Calculated properties

Calculations on Ca2Mg3Ag (P63/mmc) with r2SCAN meta-GGA yield a net magnetic moment of 0.00 μB/formula unit.
Calculations on monoclinic Nb2S5 (Cm) with r2SCAN+rVV10 yield a net magnetic moment of 0.00 μB/formula unit.
Calculations on tetragonal TiNiIn5 (P4/mmm) with r2SCAN meta-GGA yield a net magnetic moment of 0.00 μB/formula unit.
Calculations on trigonal HgRe2O8 (P-3m1) with rev-vdW-DF2 yield a net magnetic moment of 0.00 μB/formula unit.
With r2SCAN meta-GGA, we obtain for monoclinic Pm2SeO6 (P2_1/c) (remark: 4f moments left out) a net magnetic moment of 0.00 μB/formula unit.
Calculations on monoclinic BaCa2MgCd5AsP5 (Cm) with r2SCAN meta-GGA yield a net magnetic moment of 0.00 μB/formula unit.
Calculations on cubic CdV2Se4 (Fd-3m) with WC (remark: another spin order may be lower) yield a net magnetic moment of 4.00 μB/formula unit.
With r2SCAN meta-GGA, we obtain for orthorhombic sodium tellurate(VI) (Pbcn) a net magnetic moment of 0.00 μB/formula unit.
Calculations on cubic nitrosyl hexafluorophosphate (P2_13) with r2SCAN+rVV10 yield a net magnetic moment of 0.00 μB/formula unit.
Calculations on rhombohedral LuNbO3 (R-3) with r2SCAN meta-GGA (remark: the magnetic order is undecided) yield a net magnetic moment of 0.33 μB/formula unit.
With r2SCAN meta-GGA, we obtain for CeScSb2 (R-3m) (remark: the magnetic order is undecided) a net magnetic moment of 0.00 μB/formula unit.
With r2SCAN meta-GGA, we obtain for Tl2AlHf(AsO4)3 (P213) a net magnetic moment of 0.00 μB/formula unit.